Crystal; Symmetry; Case; Method; Remark; Result; observed
Ta₂AuAl; Immm, No. 71; substitutional copper on the gold site, 1-in-9 replacement; r2SCAN+D3(BJ)-ATM; -; N(E) within ~0.4 eV of EF 0.549 states/eV per atom; -
Fe₂Pd₈Ag(1 0 0); C2/m, No. 12; 13.2 Å thick layer; HSE12; doubtful: it includes the strain energy of another functional's geometry; specific surface energy 1.64 J/m^2; -
amorphous Sn75Ga16In9 oxide; -; -; r2SCAN+rVV10; a learned potential made the glass; density 6.23 g/cm3; -
Co₅FeS₈; F-43m, No. 216; -; DFT (r2SCAN); -; "Curie temperature 207 K; T_MFA 290 K; TCW -257 K; spin wave (SW) bandwidth WSW 56 meV; spin stiffness D 1090 meV Å²"; -
Sr8Be2GeSi5B4O28; P2; -; G0W0 from r2SCAN (with r2SCAN's spin-orbit coupling added); -; "smallest direct bandgap in single-shot GW (G₀W₀) with spin–orbit effects 7.75 eV; lowest direct bandgap relative to the fundamental bandgap (one-shot GW with spin-orbit interaction) 0.00 eV"; -
AgZn2F5; Cmcm; -; GW (G0W0 from r2SCAN); -; "calculated Eg^dir 4.90 eV; QP renormalization factor Z_VBM 0.80; Z factor at the conduction band edge 0.86; calculated band gap with SOC 4.85 eV; calculated smallest direct gap including spin–orbit coupling (SOC) 4.85 eV"; -
TiCrGaC; P-6m2, No. 187; -; DFT (r2SCAN); -; "average volume of titanium atoms by Bader partitioning 9.6 Å³; average volume of chromium atoms by Bader partitioning 10.0 Å³; average volume of gallium atoms by Bader partitioning 19.7 Å³; average volume of carbon atoms by Bader partitioning 11.4 Å³"; -
Si₈C₇Ge; Pmm2, No. 25; neutral silicon monovacancy (site 4 of 6), 32-atom cell, chemical potentials of the pure elements; DFT (r2SCAN); -; ΔEf 5.93 eV; -
cubic tricesium antimonide; Fm-3m, No. 225; -; r2SCAN+rVV10; -; "distance to the convex hull 5 meV per atom; E_coh 1.86 eV atom⁻¹; density 4.61 g/cm3; heat of formation with spin-orbit effects included -0.575 eV atom⁻¹"; density = 4.4 g/cm³ (cubic)
ordered InAs₀.₇₅Sb₀.₂₅; R3m, No. 160; -; DFT (LDA); -; wavenumber of the lowest-lying optical phonon at the Brillouin zone centre (negative if imaginary) 30.61 cm-1; -
ZnMnF5; C2/c; -; r2SCAN+U; -; "first-order pressure coefficient of the electronic gap -30.2 meV/GPa; calculated slope of Eg versus the natural logarithm of volume 1.93 eV; calculated aV (lowest direct gap) 1.65 eV; logarithmic volume derivative of the magnetic moment 0.11; bulk modulus of elasticity 63.9 GPa"; -
Ca₂MnNbO₆; P2₁/c, No. 14; -; hybrid DFT (HSE06); -; maximum absolute site-projected moment within Mn spheres 3.29 μ_B; -
Ni₁₂PtGa₃; P4/mmm, No. 123; -; DFT (r2SCAN); -; "logarithmic volume derivative of the magnetic moment 1.44; bulk modulus of elasticity 206 GPa"; -
Ca₃Ni₆Cu₂Al; R-3m, No. 166; -; DFT (r2SCAN); -; "average Bader charge of Ca 1.29 e; average Bader charge of Ni -0.76 e; average Bader charge of Cu -0.24 e; average Bader charge of Al 1.15 e"; -
Cs₄CdZnPb₂; C2/m, No. 12; -; DFT (r2SCAN); -; "calculated Eg^dir 0.63 eV; calculated band gap with SOC 0.62 eV"; -
TiMo₂Ru; Immm, No. 71; -; SOGGA; -; average volume per atom 14.7 A^3/atom; -
Fm-3m LaMg₃(100)/P4/nmm LaOF(100) interface; -; -; r2SCAN+rVV10; this method failed a lab check: work of separation; ideal work of separation (W_sep) 0.86 J/m^2; -
NdRuAsO; P4/nmm, No. 129; -; r2SCAN + spin-orbit coupling; The undoped crystal's own electrons and holes change the coefficient by 10 μV/K or more up to 10²¹ per cm³ at 300 K, up to 10²¹ at 600 K and up to 10²¹ at 900 K, and the second set's often at heavier doping and lower temperature too. Those values hang on the overlap, and on giving electrons and holes the same relaxation time. r2SCAN can close a real gap. In the DFT code and without spin-orbit coupling, HSE06 gives these bands no gap; "σa/τ (undoped, 300 K) 210 ×10¹⁸ per Ω m s; σa/τ (undoped, 600 K) 200 ×10¹⁸ per Ω m s; σa/τ (undoped, 900 K) 200 ×10¹⁸ per Ω m s; σc/τ (undoped, 300 K) 1.9 ×10¹⁸ per Ω m s; σc/τ (undoped, 600 K) 2.0 ×10¹⁸ per Ω m s; σc/τ (undoped, 900 K) 2.2 ×10¹⁸ per Ω m s"; -
AgAu₅Al₂; Immm, No. 71; -; DFT (r2SCAN); -; N(EF) with SOC 0.29 per eV per atom; -
ZnPdF₆; R-3, No. 148; palladium on the zinc site; DD-RSH-CAM; further charges may be stable; "trap level Et − Ev (2+/+) 1.85 eV; trap depth Ec − Et (2+/+) 4.87 eV; trap level Et − Ev (+/0) 3.26 eV; trap depth Ec − Et (+/0) 3.46 eV; trap level Et − Ev (0/-) 5.91 eV; trap depth Ec − Et (0/-) 0.81 eV"; -
Cu₃GaS₄; P-43m, No. 215; -; DFT (r2SCAN); -; "minimum principal-axis plasma energy ħω_p,min 3.64 eV; ratio of the second-largest to the largest principal plasma energy 1; solar absorption efficiency of a flat surface 50 %; daylight transmittance at a film thickness of 200 nm 22 %; localized surface plasmon resonance quality factor −ε1/ε2 at 555 nm 0.00; spectral reflectance at 555 nm 4 %"; -
Ba2NbWN5; Cmc21; -; DFT (r2SCAN); -; "first-order pressure coefficient of the electronic gap 9.1 meV/GPa; calculated slope of Eg versus the natural logarithm of volume -0.80 eV; calculated aV (lowest direct gap) 0.46 eV; bulk modulus of elasticity 88.1 GPa"; -
RbBa2PuI8; P2/m; -; r2SCAN+U; -; "Rb 4p PDOS per atom integrated over occupied states 6.0; band center ε_4p − E_VBM of occupied Rb states -9.75 eV; Ba 5p PDOS per atom integrated over occupied states 6.0; band center ε_5p − E_VBM of occupied Ba states -12.43 eV; Pu 6d PDOS per atom integrated over occupied states 2.0; Pu 5f PDOS per atom integrated over occupied states 5.3"; -
wurtzite indium monoantimonide; P6₃mc, No. 186; interstitial indium, under the most favorable growth conditions for the defect; r2SCAN+rVV10 with HSE06 band edges; further charges may be stable; ΔHf (EF = E_VBM + Eg/2) 0.87 eV; -